Calculated properties

Task: estimate the r²SCAN+U+rVV10 result for Fr$_{3}$CoO$_{3}$ (P2$_{1}$/m).
Answer: electron density-of-states effective mass 2.9 mₑ, effective density of states at the conduction band edge at 300 K 1.2e+20 cm⁻³, gap to the next-higher conduction band in the same spin channel 0.00 eV, hole effective mass 17 mₑ, hole density-of-states effective mass 11 mₑ and N$_{v}$ at 300 K 8.9e+20 cm⁻³

Task: estimate the r²SCAN+rVV10 result for C8H8O4W (Aea2).
Answer: electron density-of-states effective mass 3.9 mₑ, effective density of states at the conduction band edge at 300 K 1.9e+20 cm⁻³, E$_{CB2}$ − E$_{CB1}$ 0.00 eV, hole effective mass 8.4 mₑ, hole density-of-states effective mass 9.0 mₑ and N$_{v}$ at 300 K 6.8e+20 cm⁻³

Q: What does r2SCAN meta-GGA give for Rb$_{2}$KMg$_{2}$H$_{7}$ (I4/mmm)?
A: The electron density-of-states effective mass is 2.6 mₑ, the effective density of states at the conduction band edge at 300 K is 1e+20 cm⁻³, the E$_{CB2}$ − E$_{CB1}$ is 0.72 eV, the hole effective mass is 1.3 mₑ, the hole density-of-states effective mass is 3.1 mₑ and the N$_{v}$ at 300 K is 1.4e+20 cm⁻³.

Q: What does r2SCAN meta-GGA give for K$_{2}$PbO$_{3}$ (potassium metaplumbate) (Cmc2$_{1}$)?
A: The electron density-of-states effective mass is 0.53 mₑ, the effective density of states at the conduction band edge at 300 K is 9.6e+18 cm⁻³, the E$_{CB2}$ − E$_{CB1}$ is 1.92 eV, the hole effective mass is 11 mₑ, the hole density-of-states effective mass is 12 mₑ and the N$_{v}$ at 300 K is 1.1e+21 cm⁻³.

Q: What does r²SCAN+rVV10 give for Na$_{2}$NpCl$_{6}$ (P4$_{2}$/mnm)?
A: The electron density-of-states effective mass is 21 mₑ, the effective density of states at the conduction band edge at 300 K is 2.5e+21 cm⁻³, the gap to the next-higher conduction band in the same spin channel is 0.00 eV, the absolute energy difference between the majority- and minority-spin conduction band edges is 0.50 eV, the hole effective mass is 18 mₑ and the hole density-of-states effective mass is 15 mₑ.

Task: estimate the r²SCAN+rVV10 result for C7H6N4S3 (P21).
Answer: electron density-of-states effective mass 5.3 mₑ, effective density of states at the conduction band edge at 300 K 3e+20 cm⁻³, E$_{CB2}$ − E$_{CB1}$ 0.00 eV, hole effective mass 5.4 mₑ, hole density-of-states effective mass 6.8 mₑ and N$_{v}$ at 300 K 4.5e+20 cm⁻³

Task: estimate the r2SCAN meta-GGA result for Rb$_{3}$SrPb$_{2}$F$_{9}$ (P$\bar{3}$m1).
Answer: electron density-of-states effective mass 0.92 mₑ, effective density of states at the conduction band edge at 300 K 2.2e+19 cm⁻³, E$_{CB2}$ − E$_{CB1}$ 0.70 eV, hole effective mass 1.1 mₑ, hole density-of-states effective mass 1.0 mₑ and N$_{v}$ at 300 K 2.5e+19 cm⁻³

Q: What does r²SCAN+rVV10 give for C$_{16}$H$_{11}$NO (P$\bar{1}$)?
A: The electron density-of-states effective mass is 7.4 mₑ, the effective density of states at the conduction band edge at 300 K is 5e+20 cm⁻³, the E$_{CB2}$ − E$_{CB1}$ is 0.22 eV, the hole effective mass is 6.6 mₑ, the hole density-of-states effective mass is 6.8 mₑ and the N$_{v}$ at 300 K is 4.4e+20 cm⁻³.

Q: What does r²SCAN+U give for V$_{4}$O$_{5}$F$_{7}$ (P1)?
A: The electron density-of-states effective mass is 3.7 mₑ, the effective density of states at the conduction band edge at 300 K is 1.8e+20 cm⁻³, the gap to the next-higher conduction band in the same spin channel is 0.42 eV, the hole effective mass is 37 mₑ, the hole density-of-states effective mass is 22 mₑ and the N$_{v}$ at 300 K is 2.6e+21 cm⁻³.

Task: estimate the r2SCAN meta-GGA result for SrThNb2O8 (I-4).
Answer: electron density-of-states effective mass 6.8 mₑ, effective density of states at the conduction band edge at 300 K 4.4e+20 cm⁻³, E$_{CB2}$ − E$_{CB1}$ 0.18 eV, hole effective mass 3.4 mₑ, hole density-of-states effective mass 8.5 mₑ and N$_{v}$ at 300 K 6.2e+20 cm⁻³

Q: What does r2SCAN meta-GGA give for AgAs$_{2}$ (P2$_{1}$/c)?
A: The electron density-of-states effective mass is 0.65 mₑ, the effective density of states at the conduction band edge at 300 K is 1.3e+19 cm⁻³, the E$_{CB2}$ − E$_{CB1}$ is 0.05 eV, the hole effective mass is 0.43 mₑ, the hole density-of-states effective mass is 0.55 mₑ and the N$_{v}$ at 300 K is 1e+19 cm⁻³.

Q: What does r²SCAN+rVV10 give for GdH$_{2}$Br (R$\bar{3}$m)?
A: The electron density-of-states effective mass is 4.8 mₑ, the effective density of states at the conduction band edge at 300 K is 2.7e+20 cm⁻³, the gap to the next-higher conduction band in the same spin channel is 0.19 eV, the hole effective mass is 0.41 mₑ, the hole density-of-states effective mass is 0.95 mₑ and the N$_{v}$ at 300 K is 2.3e+19 cm⁻³.